Compound & Space group & Method & Result \\
\hline
NiSbS3 & C2/m, no. 12 & rev-vdW-DF2 & cell volume V 385.3 Å³; number of atoms in the cell 20 \\
RuOs3 & Pmmn, no. 59 & DFT (r2SCAN) & cell volume V 111.0 Å³; number of formula units Z 2 \\
ScAgZnAsP & P3m1, no. 156 & DFT (PBE) & cell volume V 94.85 Å³; number of formula units Z 1; volume per atom 18.97 Å³ \\
B2NSb & P-6m2, no. 187 & DFT-LDA & cell volume V (4 atoms) 59.43 Å³; volume per atom 14.86 Å³ \\
KCoSe2 & R-3m, no. 166 & DFT-LDA & cell volume V (hexagonal axes) 238.8 Å³; number of atoms in the cell 12 \\
Y8Te4SeS3 & R-3m & r2SCAN+rVV10 & cell volume V (hexagonal axes) 1208 Å³; number of formula units Z 3; volume per atom 25.17 Å³ \\
VIr2 & C2/m, no. 12 & hybrid DFT (HSE06) & cell volume V (12 atoms) 163.6 Å³ \\
Cs2Zn10P3Br13 & Cm, no. 8 & r2SCAN+rVV10 & cell volume V (Z = 2) 1588 Å³ \\
AuNiP & P4/nmm & MACE-MPA-0 (machine-learned potential) & cell volume V 88.83 Å³; number of formula units Z 2; volume per atom 14.80 Å³ \\
3R-copper indium oxide & - & DFT (PBEsol) & cell volume V (hexagonal axes) 163.6 Å³; number of atoms in the cell 12 \\
Lu3SeP2 & Immm, no. 71 & mBEEF & cell volume V 253.2 Å³; number of atoms in the cell 12 \\
Zr2Fe2Sn & P4/mbm, no. 127 & DFT (PBEsol) & cell volume V (10 atoms) 169.6 Å³ \\